Bi4Pt3Rh in No. 10 | DFT-r2SCAN | reflectance (λ = 450 nm): 58 % | reflectance (λ = 550 nm): 65 % | reflectance (λ = 633 nm): 70 % | reflectance (λ = 650 nm): 71 %
PtCa2O4 in No. 65, at 600 K | DFT-r2SCAN | κph ∥ a: 6.5 W m⁻¹ K⁻¹ | lattice thermal conductivity along [010]: 5.9 W m⁻¹ K⁻¹ | κ_lat (c axis): 19 W m⁻¹ K⁻¹
SnAsSe4 in No. 12 | r²SCAN+rVV10 | imaginary part of the interband dielectric function at 0.5 eV: 2.6 | imaginary part of the interband dielectric function at 0.75 eV: 6.6 | imaginary part of the interband dielectric function at 1 eV: 7.4 | imaginary part of the interband dielectric function at 1.25 eV: 6.4 | imaginary part of the interband dielectric function at 1.5 eV: 7.6 | imaginary part of the interband dielectric function at 2 eV: 4.9
PaGaKCl6 in No. 163 | r²SCAN+rVV10 | magnitude of the spin contribution to the protactinium magnetic moment in the presence of SOC: 0.86 Bohr magnetons | net spin moment μS from a spin-orbit calculation: 0.93 μB per formula unit